Computed values

Task: estimate the DFT-r2SCAN result for Sr2Cu3InGa4 [P-4m2].
Answer: DOS at the Fermi level 0.40 per eV per atom

Task: estimate the DFT-r2SCAN result for Sr3Mg2In7 [#166].
Answer: DOS at the Fermi level 0.40 per eV per atom

Q: What does DFT-r2SCAN give for Sc5Mg4 [#193]?
A: The DOS at the Fermi level is 1.00 per eV per atom.

Task: estimate the DFT-r2SCAN result for ZnGa8Al6 [#147].
Answer: DOS at the Fermi level 0.30 per eV per atom